Within r2SCAN + SOC, holes in the valence band of CaSn₂O₄ [Imma] is found to have a thermopower at 900 K for a doping level of 1e+18 cm⁻³ of 703 uV/K, a thermopower at 900 K for a doping level of 1e+19 cm⁻³ of 505 uV/K, a thermopower at 900 K for a doping level of 1e+20 cm⁻³ of 310 uV/K and a thermopower at 900 K for a doping level of 1e+21 cm⁻³ of 132 uV/K.
Within r2SCAN+rVV10, LaTe(100) on a Nd(0001) substrate is found to have an ideal work of separation of 1.36 J m⁻², a minimum interfacial distance of 3.33 Å and a work function of the film minus that of the substrate of -0.61 eV.
eta-carbide Nb₃Cr₃C was studied in DFT (r2SCAN), where its Nb 4d partial density of states at the Fermi level per eV per Nb atom equals 0.16, its Cr 3d partial density of states at the Fermi level per eV per Cr atom equals 0.21 and its C 2p partial density of states at the Fermi level per eV per C atom equals 0.025.
A S dopant on a N site (S_N) in β-zirconium nitride bromide was studied in r2SCAN+rVV10 with HSE06 band edges, where its trap depth E_c − E_t (+/0) equals 0.10 eV.
Within hybrid DFT (HSE06), a B dopant on a Si site (B_Si) in melt-quenched amorphous Si₂N₂O (⟨…⟩ over sites) (remark: this method failed its lab check in oxides; a learned potential made the glass; the carrier often lies away from the defect) is found to have a trap level E_t − E_v (0/-) of 1.19 eV and a trap depth E_c − E_t (0/-) of 3.49 eV.
Within PBEsol on HSE06 bands + SOC, KBaP [F4̄3m] is found to have a one-third of the trace of the electron mobility tensor at 300 K of 147.6 cm2/V·s.
Cu2VO4(OH) [P212121] was studied in DFT (r2SCAN), where its energy above the convex hull equals 0.0 meV per atom, its cohesive energy (E_coh) equals 4.72 eV/atom and its ρ_calc equals 4.45 g cm⁻³.
Within DFT (r2SCAN), BaMg [Imma] is found to have an ε_1 at 633 nm of -3.1 and an Im(ε) at 633 nm of 11.